compound, symmetry, theory, magnetic moment [μB per atom]
RbZr₄Cl₅, P2/c, r2SCAN+rVV10, 0.00